DFT results

## Ti6Ru7Al16 (Fm-3m), (111) surface, ending in 3 Ti over 3 Al
r²SCAN results
work function: 3.90 eV

## Al1 Rh2 Ti1 (001) surface (I4/mmm, No. 139), top layer 2 Rh, then TiAl
r²SCAN results
work function: 4.65 eV

## Ba2 O1 (101) surface (P4/nmm, No. 129), top layer Ba, then O
r2SCAN+rVV10 results
work function: 2.28 eV

## Be2 Fe1 (311) surface (Fd-3m, No. 227)
r²SCAN results
work function: 4.71 eV

## Mo6 S4 Se4 Sr1 (001) surface (P1, No. 1), top layer Se, then MoSeS
r²SCAN results
work function: 5.38 eV

## S4 Sn1 V1 (110) surface (Imma, No. 74), 7.4 Å slab
HSE06 results
remark: doubtful
work function: 5.82 eV

## La3 O7 Ti2 (001) surface (I4/mmm, No. 139), top layer La, then O
r²SCAN results
work function: 2.82 eV

## orthorhombic CuS (001) surface (Cmcm, No. 63), top layer Cu, then S
r²SCAN results
work function: 3.73 eV